DFT results

We ran rMS-RPBEl on V5Al (Cmmm) (at 20 GPa) and found that its computed Eg is 0.00 eV.
We ran r²SCAN on orthorhombic intermetallic Ce3Tl5 (Cmcm) and found that its formation energy from the elements is -0.45 eV/atom.
We ran r²SCAN on PtSi (P4/nmm) and found that its mean Pt Bader volume is 19.3 Å^3 and its mean Si Bader volume is 9.7 Å^3.
When tetragonal barium nickel arsenide BaNi8As4 (I4/m) is calculated with r²SCAN, the average imaginary part of the interband relative permittivity (800–2500 nm) is 40.
We ran r²SCAN on cubic Ca4Al6O12S (I-43m) (remark: signs depend on the cell's orientation) and found that its linear electrooptic coefficient r41 (ionic term) is 0.59 pm/V.
We ran PET-OMAD-S (machine-learned potential) on monoclinic GeSi3C3Sn (Pm) and found that its modulus of rigidity (Hill average) is 89.64 GPa, its modulus of elasticity (Hill average) is 222.3 GPa, its ν_VRH is 0.240, its calculated Vickers hardness (empirical relation) is 13.54 GPa, its speed of sound (longitudinal, polycrystalline) is 7.487 km s⁻¹ and its polycrystalline transverse sound velocity is 4.380 km s⁻¹.
We ran r²SCAN on cubic barium iridium germanide BaIrGe (P213) and found that its formation energy from the elements is -0.66 eV/atom.
We ran HSE on cubic K2HfTeO6 (Fm-3m) (+1.2% uniaxial deformation along [001]) and found that its computed lowest direct band-gap energy E_dir is 4.290 eV.